Y4MgAuZn2 (R-3m, no. 166) | r²SCAN | ΔE_hull: 26 meV/atom | cohesive energy per atom: 3.52 eV/atom | N(E_F): 0.67 per eV per atom | γ_band: 12.64 mJ/(mol K²) | theoretical density: 6.17 g/cm3 | formation energy with SOC: -0.466 eV/atom
La2Pd3Al (P6_3/mmc, no. 194) | r²SCAN | ΔE_hull: 54 meV/atom | cohesive energy per atom: 4.79 eV/atom | N(E_F): 0.88 per eV per atom | γ_band: 12.48 mJ/(mol K²) | theoretical density: 8.55 g/cm3
B2CSe (I-42d, no. 122) | PET-OMAD-S (machine-learned potential) | entropy at 298.15 K: 40.28 J/(mol K)
MgCu2Zn (P4/mmm, no. 123) | r²SCAN | ΔE_hull: 69 meV/atom | cohesive energy per atom: 2.84 eV/atom | N(E_F): 0.25 per eV per atom | γ_band: 2.32 mJ/(mol K²) | theoretical density: 6.54 g/cm3
Li3Pu2ZrS6 (C2/m, no. 12) | r²SCAN | ΔE_hull: 37 meV/atom | cohesive energy per atom: 4.73 eV/atom | N(E_F): 0.40 per eV per atom | γ_band: 11.4 mJ/(mol K²) | theoretical density: 5.37 g/cm3 | formation energy with SOC: -1.832 eV/atom
TiTa2W3 (P-3m1, no. 164) | PBEsol+DMFT | electronic specific-heat coefficient γ: 18.270 mJ/(mol K²)
CdNiSnSe4 (I-4, no. 82) | PBEsol+DMFT (remark: not the ground state) | electronic specific-heat coefficient γ: 41.965 mJ/(mol K²)
Zr3Rh2Ga4 (P-6, no. 174) | r²SCAN | ΔE_hull: 0.0 meV/atom | cohesive energy per atom: 5.19 eV/atom | N(E_F): 0.41 per eV per atom | γ_band: 8.82 mJ/(mol K²) | theoretical density: 8.14 g/cm3
SbN2Se2 (C2/m, no. 12) | r²SCAN+rVV10 | ΔE_hull: 59 meV/atom | cohesive energy per atom: 3.66 eV/atom | N(E_F): 0.47 per eV per atom | γ_band: 5.55 mJ/(mol K²) | theoretical density: 4.06 g/cm3 | formation energy with SOC: -0.101 eV/atom
Ca9O2F14 (P-3, no. 147) | r²SCAN | lattice vibrational entropy at 50 K: 25 J/(mol K) | lattice vibrational entropy at 100 K: 132 J/(mol K) | lattice vibrational entropy at 200 K: 385 J/(mol K) | lattice vibrational entropy at 298 K: 585 J/(mol K) | lattice vibrational entropy at 600 K: 988 J/(mol K) | lattice vibrational entropy at 1000 K: 1300 J/(mol K)
AgTi4S8 (R-3m) | r²SCAN | ΔE_hull: 24 meV/atom | cohesive energy per atom: 4.84 eV/atom | N(E_F): 0.48 per eV per atom | γ_band: 14.6 mJ/(mol K²) | theoretical density: 3.45 g/cm3
non-crystalline Ge0.27Se0.26Si0.24Te0.23 | r²SCAN+rVV10 (remark: a learned potential made the glass) | S_vib(300 K): 4.45 k_B per atom | zero-point energy (ZPE): 33.3 meV/atom
Ti5VSn2O2 (Amm2, no. 38), at 3 GPa | PBEsol+DMFT | electronic specific-heat coefficient γ: 22.64 mJ/(mol K²)
BaCu13 (Fm-3c) | r²SCAN | lattice vibrational entropy at 50 K: 42 J/(mol K) | lattice vibrational entropy at 100 K: 158 J/(mol K) | lattice vibrational entropy at 200 K: 351 J/(mol K) | lattice vibrational entropy at 298 K: 480 J/(mol K) | lattice vibrational entropy at 600 K: 718 J/(mol K) | lattice vibrational entropy at 1000 K: 896 J/(mol K)
TaCo4Al5 (P4/mmm), +0.5% biaxial strain in the (001) plane | PBEsol+DMFT | electronic specific-heat coefficient γ: 13.30 mJ/(mol K²)
Hf2GeSi (P2_1/m, no. 11) | r²SCAN | ΔE_hull: 0.0 meV/atom | cohesive energy per atom: 6.09 eV/atom | N(E_F): 0.18 per eV per atom | γ_band: 1.68 mJ/(mol K²) | theoretical density: 10.84 g/cm3 | formation energy with SOC: -0.781 eV/atom
Sr2YPt9 (R-3m) | r²SCAN | ΔE_hull: 51 meV/atom | cohesive energy per atom: 5.73 eV/atom | N(E_F): 0.61 per eV per atom | γ_band: 17.2 mJ/(mol K²) | theoretical density: 14.76 g/cm3 | formation energy with SOC: -0.794 eV/atom
TaTi2CN2 (Cm) | PBEsol+DMFT | electronic specific-heat coefficient γ: 16.224 mJ/(mol K²)
Co2HfSi2 (I4/mmm, no. 139), +2% uniaxial strain along [110] | PBEsol+DMFT | electronic specific-heat coefficient γ: 9.265 mJ/(mol K²)
BaPd4In4 (I4/m) | r²SCAN | ΔE_hull: 101 meV/atom | cohesive energy per atom: 3.66 eV/atom | N(E_F): 0.40 per eV per atom | γ_band: 8.46 mJ/(mol K²) | theoretical density: 7.84 g/cm3
Ir4Au2B3 (Amm2) | r²SCAN | ΔE_hull: 46 meV/atom | cohesive energy per atom: 6.15 eV/atom | N(E_F): 0.31 per eV per atom | γ_band: 6.48 mJ/(mol K²) | theoretical density: 17.52 g/cm3 | formation energy with SOC: -0.140 eV/atom
Hf3MoN4 (I4/mmm, no. 139) | PBEsol+DMFT | electronic specific-heat coefficient γ: 13.128 mJ/(mol K²)
AgCo4Se8 (F-43m) | r²SCAN | ΔE_hull: 46 meV/atom | cohesive energy per atom: 3.50 eV/atom | N(E_F): 0.65 per eV per atom | γ_band: 19.9 mJ/(mol K²) | theoretical density: 6.34 g/cm3
Nb3Rh (Pm-3n, no. 223) | r²SCAN | min. optical phonon freq. at Γ (imag. as negative): 109.8 1/cm | orientation-averaged linear thermal expansion coefficient α_L(300 K): 5.688 10⁻⁶/K | mode-averaged Grüneisen parameter at T = 300 K: 1.554 | isobaric heat capacity at 300 K: 97.32 J/(mol K) | entropy at 298.15 K: 132.64 J/(mol K)
MgAg3Au2 (R32) | r²SCAN | ΔE_hull: 34 meV/atom | cohesive energy per atom: 3.07 eV/atom | N(E_F): 0.27 per eV per atom | γ_band: 3.84 mJ/(mol K²) | theoretical density: 11.82 g/cm3 | formation energy with SOC: -0.212 eV/atom
LaPtAu (Pmma, no. 51) | r²SCAN | ΔE_hull: 23 meV/atom | cohesive energy per atom: 5.36 eV/atom | N(E_F): 0.40 per eV per atom | γ_band: 2.82 mJ/(mol K²) | theoretical density: 12.9 g/cm3 | formation energy with SOC: -0.990 eV/atom
SmNbB4 (P6/mmm) | r²SCAN, harmonic | upper-to-lower edge frequency ratio of the lowest phonon band gap (r2SCAN, 1 if no gap): 1.56 | zero-point vibrational energy (ZPVE) from the r2SCAN meta-GGA: 85.2 meV/atom | phonon entropy at 298 K calculated with r2SCAN: 84.0 J/(mol K)
SrNi (P63/mmc) | r²SCAN+rVV10 | ΔE_hull: 8 meV/atom | cohesive energy per atom: 3.44 eV/atom | N(E_F): 0.45 per eV per atom | γ_band: 2.10 mJ/(mol K²) | theoretical density: 4.32 g/cm3
Fe2Ni (Immm) | PBEsol+DMFT | electronic specific-heat coefficient γ: 37.56 mJ/(mol K²)
CoFeS4 (P2_1/c, no. 14) | r²SCAN | ΔE_hull: 20 meV/atom | cohesive energy per atom: 4.00 eV/atom | N(E_F): 0.25 per eV per atom | γ_band: 3.60 mJ/(mol K²) | theoretical density: 4.94 g/cm3
Pt3Pd4Cu (I4/mmm, no. 139), at 15 GPa | PBEsol+DMFT | electronic specific-heat coefficient γ: 24.344 mJ/(mol K²)
Y5PdCu4 (P4/mmm, no. 123) | r²SCAN | ΔE_hull: 30 meV/atom | cohesive energy per atom: 4.38 eV/atom | N(E_F): 0.61 per eV per atom | γ_band: 14.3 mJ/(mol K²) | theoretical density: 6.39 g/cm3